## V6PtSi (Pm-3)
DFT-r2SCAN results
unscreened Drude plasma energy: 2.76 eV
energy of the lowest plasmon mode: 17.75 eV
localized surface plasmon resonance quality factor −ε1/ε2 at 633 nm: 0.38
absorptance averaged over the solar spectrum in the opaque limit: 34 %
visible transmittance T_vis at a film thickness of 10 nm: 13 %
interband ε2 averaged over 800–2500 nm: 55

## ordered Ba0.5Sr0.5In (#123)
DFT-r2SCAN results
unscreened Drude plasma energy: 4.53 eV
minimum unscreened plasma energy over polarizations: 3.21 eV
energy of the lowest plasmon mode: 9.57 eV
localized surface plasmon resonance quality factor −ε1/ε2 at 633 nm: 0.33
absorptance averaged over the solar spectrum in the opaque limit: 38 %
visible transmittance T_vis at a film thickness of 10 nm: 32 %

## Hf4ZnInC2 (P-6m2)
DFT-r2SCAN results
unscreened Drude plasma energy: 4.18 eV
minimum unscreened plasma energy over polarizations: 1.63 eV
energy of the lowest plasmon mode: 15.94 eV
localized surface plasmon resonance quality factor −ε1/ε2 at 633 nm: 0.02
absorptance averaged over the solar spectrum in the opaque limit: 47 %
visible transmittance T_vis at a film thickness of 10 nm: 37 %

## GST-415 (#71)
r2SCAN+rVV10 results
unscreened Drude plasma energy: 4.37 eV
minimum unscreened plasma energy over polarizations: 4.27 eV
energy of the lowest plasmon mode: 5.73 eV
localized surface plasmon resonance quality factor −ε1/ε2 at 633 nm: 1.0
absorptance averaged over the solar spectrum in the opaque limit: 21 %
visible transmittance T_vis at a film thickness of 10 nm: 10 %

## IrTiY (#129)
DFT-r2SCAN results
unscreened Drude plasma energy: 3.32 eV
minimum unscreened plasma energy over polarizations: 3.02 eV
energy of the lowest plasmon mode: 12.45 eV
localized surface plasmon resonance quality factor −ε1/ε2 at 633 nm: 0.15
absorptance averaged over the solar spectrum in the opaque limit: 51 %
visible transmittance T_vis at a film thickness of 10 nm: 44 %

## Cu5Y2Zn5 (#47)
DFT-r2SCAN results
unscreened Drude plasma energy: 5.40 eV
minimum unscreened plasma energy over polarizations: 4.63 eV
energy of the lowest plasmon mode: 12.76 eV
localized surface plasmon resonance quality factor −ε1/ε2 at 633 nm: 1.3
absorptance averaged over the solar spectrum in the opaque limit: 28 %
visible transmittance T_vis at a film thickness of 10 nm: 44 %

## AgAu2Zn8 (#71)
DFT-r2SCAN results
unscreened Drude plasma energy: 7.17 eV
minimum unscreened plasma energy over polarizations: 6.50 eV
energy of the lowest plasmon mode: 11.44 eV
localized surface plasmon resonance quality factor −ε1/ε2 at 633 nm: 1.1
absorptance averaged over the solar spectrum in the opaque limit: 24 %
visible transmittance T_vis at a film thickness of 10 nm: 21 %

## FePt6Rh (#123)
DFT-r2SCAN results
unscreened Drude plasma energy: 5.89 eV
minimum unscreened plasma energy over polarizations: 5.84 eV
localized surface plasmon resonance quality factor −ε1/ε2 at 633 nm: 0.47
absorptance averaged over the solar spectrum in the opaque limit: 26 %
visible transmittance T_vis at a film thickness of 10 nm: 13 %
hyperbolic window width: 0.00 eV